First-principles data

compound & space group & case & functional & result \\
\hline
B2NP & P3m1 & at 4 GPa & PET-OMAD-S (machine-learned potential) & average volume per atom 8.5 Å^3/atom \\
CaSc2VO6 & P1 & - & r²SCAN+U & ⟨V_Bader⟩(Ca) 11.5 Å³; ⟨V_Bader⟩(Sc) 8.5 Å³; ⟨V_Bader⟩(V) 7.1 Å³; ⟨V_Bader⟩(O) 13.6 Å³ \\